Formula, Symmetry, System, Functional, Remark, Result
Cu2Ga2SeS3, C2, "N on S's site, site 2b at 0 0.24 0.5, in the growth that favours it most", r2SCAN with HSE06 band edges, further charges may be stable, formation energy in the 0 charge state with the Fermi level at the valence band maximum 2.23 eV; formation energy in the -1 charge state with the Fermi level at the valence band maximum 2.61 eV
α-FeP4, P21/c, "P vacancy, site 4e at 0.35 0.11 0.15, in the growth that favours it most", r2SCAN with HSE06 band edges, further charges may be stable, formation energy in the +1 charge state with the Fermi level at the valence band maximum 1.93 eV; formation energy in the 0 charge state with the Fermi level at the valence band maximum 2.82 eV; formation energy in the -1 charge state with the Fermi level at the valence band maximum 3.96 eV; formation energy in the -2 charge state with the Fermi level at the valence band maximum 5.65 eV
barium tetrafluoroborate, #12, "H interstitial defect (H_i), growth conditions giving the lowest defect formation energy", r2SCAN with HSE06 band edges, -, formation energy in the +1 charge state with the Fermi level at the valence band maximum -3.45 eV; formation energy in the 0 charge state with the Fermi level at the valence band maximum 3.33 eV; formation energy in the -1 charge state with the Fermi level at the valence band maximum 8.95 eV
Ag2MgSnS4, P-42m, "Sn vacancy, in the growth that favours it most", r2SCAN with HSE06 band edges, further charges may be stable, formation energy in the +2 charge state with the Fermi level at the valence band maximum 1.34 eV; formation energy in the +1 charge state with the Fermi level at the valence band maximum 2.01 eV; formation energy in the 0 charge state with the Fermi level at the valence band maximum 2.92 eV; formation energy in the -1 charge state with the Fermi level at the valence band maximum 4.51 eV; formation energy in the -2 charge state with the Fermi level at the valence band maximum 6.02 eV; formation energy in the -3 charge state with the Fermi level at the valence band maximum 7.90 eV
6H-zinc(II) sulfide, #186, "Cl replacing S (ClS), Wyck. 2a, frac. coords. 0 0 0.13, most defect-favoring growth limit", r2SCAN with HSE06 band edges, further charges may be stable, formation energy in the +1 charge state with the Fermi level at the valence band maximum -1.44 eV; formation energy in the -1 charge state with the Fermi level at the valence band maximum 5.14 eV
CrVO4-type indium(III) phosphate, -, "native O interstitial (O_i), growth conditions giving the lowest defect formation energy", r2SCAN with HSE06 band edges, further charges may be stable, formation energy in the 0 charge state with the Fermi level at the valence band maximum 3.56 eV; formation energy in the -1 charge state with the Fermi level at the valence band maximum 7.30 eV; formation energy in the -2 charge state with the Fermi level at the valence band maximum 9.99 eV
In2AlAs3, I-4m2, "Cr on In's site, in the growth that favours it most", r2SCAN+rVV10 with HSE06 band edges, -, formation energy in the +1 charge state with the Fermi level at the valence band maximum 1.26 eV; formation energy in the 0 charge state with the Fermi level at the valence band maximum 1.31 eV; formation energy in the -1 charge state with the Fermi level at the valence band maximum 2.18 eV; formation energy in the -2 charge state with the Fermi level at the valence band maximum 3.81 eV
Al11O15N, #1, "C replacing N (CN), growth conditions giving the lowest defect formation energy", r2SCAN with HSE06 band edges, -, formation energy in the 0 charge state with the Fermi level at the valence band maximum 2.53 eV; formation energy in the -1 charge state with the Fermi level at the valence band maximum 5.82 eV
KTP-type KSnO5P, -, "Sb replacing Sn (SbSn), Wyck. 4a, frac. coords. 0.25 0.75 0.8, most defect-favoring growth limit", r2SCAN with HSE06 band edges, -, formation energy in the +1 charge state with the Fermi level at the valence band maximum -3.02 eV; formation energy in the -1 charge state with the Fermi level at the valence band maximum 5.11 eV
Ca4GeP4, #137, "Ge vacancy (VGe), growth conditions giving the lowest defect formation energy", r2SCAN with HSE06 band edges, further charges may be stable, formation energy in the -3 charge state with the Fermi level at the valence band maximum 4.65 eV; formation energy in the -4 charge state with the Fermi level at the valence band maximum 5.34 eV
rutile TiO2, P42/mnm, "interstitial Li, in the growth that favours it most", r2SCAN with HSE06 band edges, further charges may be stable, formation energy in the +1 charge state with the Fermi level at the valence band maximum -2.37 eV; formation energy in the 0 charge state with the Fermi level at the valence band maximum 0.91 eV
Ba2Hf3O8, C2/m, "interstitial H, in the growth that favours it most", r2SCAN with HSE06 band edges, -, formation energy in the +1 charge state with the Fermi level at the valence band maximum -2.10 eV; formation energy in the -1 charge state with the Fermi level at the valence band maximum 5.47 eV
CaV2O6, C2/m, "Li on Ca's site, in the growth that favours it most", r2SCAN with HSE06 band edges, further charges may be stable, formation energy in the 0 charge state with the Fermi level at the valence band maximum 2.31 eV; formation energy in the -1 charge state with the Fermi level at the valence band maximum 3.36 eV
V2Bi4O11, #2, "N replacing O (N_O), Wyck. 1a, frac. coords. 0 0 0, most defect-favoring growth limit", r2SCAN with HSE06 band edges, -, formation energy in the +3 charge state with the Fermi level at the valence band maximum 0.48 eV; formation energy in the +2 charge state with the Fermi level at the valence band maximum 0.72 eV; formation energy in the 0 charge state with the Fermi level at the valence band maximum 4.06 eV; formation energy in the -1 charge state with the Fermi level at the valence band maximum 4.72 eV
zirconium trisulfide, #11, "As replacing S (AsS), Wyckoff 2e, fractional coordinates (0.03, 0.25, 0.83), defect formation energy minimized over allowed chemical potentials", r2SCAN+rVV10 with HSE06 band edges, -, formation energy in the +3 charge state with the Fermi level at the valence band maximum -0.12 eV; formation energy in the +2 charge state with the Fermi level at the valence band maximum -0.08 eV; formation energy in the +1 charge state with the Fermi level at the valence band maximum 0.41 eV; formation energy in the 0 charge state with the Fermi level at the valence band maximum 1.43 eV; formation energy in the -1 charge state with the Fermi level at the valence band maximum 2.75 eV
BeSiAsP, #24, "Cr replacing Be (CrBe), growth conditions giving the lowest defect formation energy", r2SCAN with HSE06 band edges, -, formation energy in the +2 charge state with the Fermi level at the valence band maximum 0.74 eV; formation energy in the +1 charge state with the Fermi level at the valence band maximum 0.72 eV; formation energy in the 0 charge state with the Fermi level at the valence band maximum 1.48 eV; formation energy in the -1 charge state with the Fermi level at the valence band maximum 2.85 eV